Simulation summary

amorphous O-Y (40 at.% Y, balance O), Ag_i defect, site average, E_F = E_v, relative to fcc Ag metal by DFT-r2SCAN (remark: the same calculation in HSE06 failed its lab check; a learned potential made the glass) => formation energy of the defect with charge +3 -1.50 eV, formation energy of the defect with charge +2 -1.20 eV, formation energy of the defect with charge +1 -0.67 eV, formation energy of the defect with charge 0 2.39 eV, formation energy of the defect with charge -1 5.09 eV
amorphous O-In-Ga-Zn (14.3 at.% In, 14.3 at.% Ga and 14.3 at.% Zn, balance O), V_O defect, site-averaged, electron reservoir at the VBM and atomic reservoir of O2 molecules by DFT-r2SCAN (remark: the same calculation in HSE06 failed its lab check; a learned potential made the glass; only 4 of 12 sites gave a value) => formation energy of the defect with charge +1 1.91 eV
amorphous Si3N4, Cl on N's site, mean over sites, Fermi level at the valence band's top, against Cl2 molecules and N2 molecules by DFT-HSE06 (remark: this method failed its lab check in oxides; a learned potential made the glass; a lower structure may be missing) => formation energy of the defect with charge +2 0.31 eV, formation energy of the defect with charge +1 2.40 eV, formation energy of the defect with charge 0 3.41 eV
amorphous Na2Si2O5, Ti on Si's site, mean over sites, Fermi level at the valence band's top, against ω-Ti and Si by DFT-r2SCAN (remark: the same calculation in HSE06 failed its lab check; a learned potential made the glass) => formation energy of the defect with charge +1 -0.42 eV, formation energy of the defect with charge 0 -0.73 eV, formation energy of the defect with charge -1 3.16 eV, formation energy of the defect with charge -2 7.75 eV
amorphous O-Hf (33.3 at.% Hf, balance O), Zn_Hf defect, average over sites, Fermi level at the valence band maximum, relative to Zn and Hf metals, both hcp by DFT-r2SCAN (remark: the same calculation in HSE06 failed its lab check; a learned potential made the glass) => formation energy of the defect with charge 0 8.64 eV, formation energy of the defect with charge -1 9.69 eV, formation energy of the defect with charge -2 10.15 eV
amorphous O-La-Al (20 at.% La and 20 at.% Al, balance O), Nb_Al defect, site-averaged, E_F at the VBM, referenced to bcc Nb and fcc Al by DFT-r2SCAN (remark: the same calculation in HSE06 failed its lab check; a learned potential made the glass) => formation energy of the defect with charge +2 -2.32 eV, formation energy of the defect with charge +1 0.43 eV, formation energy of the defect with charge 0 3.76 eV, formation energy of the defect with charge -1 7.66 eV
rocksalt RbI, neutral V_I defect, neutral, unpaired electrons: 1 by DFT-HSE06 (remark: this method missed its lab check) => energy of formation taking half the total energy of an isolated I2 molecule as the reference 3.81 eV
amorphous O-Si (33.3 at.% Si, balance O), Fe_i defect, averaged over sites, E_F = E_VBM, μ_Fe from bcc Fe by DFT-r2SCAN (remark: the same calculation in HSE06 failed its lab check; a learned potential made the glass) => formation energy of the defect with charge +2 -2.23 eV, formation energy of the defect with charge +1 -0.21 eV, formation energy of the defect with charge 0 3.63 eV
amorphous Al-O-N (42.9 at.% O and 14.3 at.% N, balance Al), C_O defect, mean of the sampled sites, Fermi energy at the valence band edge, μ_C from graphite, other μ from molecular O2 by DFT-r2SCAN (remark: the same calculation in HSE06 failed its lab check in oxides; a learned potential made the glass) => formation energy of the defect with charge +2 5.95 eV, formation energy of the defect with charge +1 7.11 eV, formation energy of the defect with charge 0 8.56 eV, formation energy of the defect with charge -1 10.36 eV, formation energy of the defect with charge -2 12.72 eV
amorphous O-La-Hf (18.2 at.% La and 18.2 at.% Hf, balance O), N_O defect, site mean, ε_F = ε_VBM, chemical potentials taken from the total energies of the N2 and O2 molecules by DFT-HSE06 (remark: this method failed its lab check; a learned potential made the glass) => formation energy of the defect with charge +1 3.16 eV, formation energy of the defect with charge 0 5.36 eV, formation energy of the defect with charge -1 7.56 eV
amorphous ZrO2, Se on O's site, mean over sites, Fermi level at the valence band's top, against trigonal Se and O2 molecules by DFT-r2SCAN (remark: the same calculation in HSE06 failed its lab check; a learned potential made the glass) => formation energy of the defect with charge +2 1.71 eV, formation energy of the defect with charge +1 3.60 eV, formation energy of the defect with charge 0 4.82 eV, formation energy of the defect with charge -1 8.54 eV
amorphous O-Al-Hf (25 at.% Al and 12.5 at.% Hf, balance O), Cu_Hf defect, averaged over sites, Fermi level at the valence band maximum, referenced to fcc Cu and hcp Hf by DFT-r2SCAN (remark: the same calculation in HSE06 failed its lab check; a learned potential made the glass) => formation energy of the defect with charge 0 10.77 eV, formation energy of the defect with charge -1 11.20 eV, formation energy of the defect with charge -2 12.78 eV, formation energy of the defect with charge -3 16.14 eV
amorphous TiO2, H on O's site, mean over sites, Fermi level at the valence band's top, against H2 molecules and O2 molecules by DFT-HSE06 (remark: this method failed its lab check; a learned potential made the glass) => formation energy of the defect with charge +1 0.46 eV, formation energy of the defect with charge 0 4.11 eV
amorphous In2O3, C on O's site, mean over sites, Fermi level at the valence band's top, against graphite and O2 molecules by DFT-r2SCAN (remark: the same calculation in HSE06 failed its lab check; a learned potential made the glass) => formation energy of the defect with charge -1 8.87 eV, formation energy of the defect with charge -2 10.80 eV
amorphous ZrSiO4, interstitial O, mean over sites, Fermi level at the valence band's top, against O2 molecules by DFT-HSE06 (remark: this method failed its lab check; a learned potential made the glass) => formation energy of the defect with charge +1 -0.35 eV, formation energy of the defect with charge 0 0.95 eV, formation energy of the defect with charge -1 3.70 eV, formation energy of the defect with charge -2 5.25 eV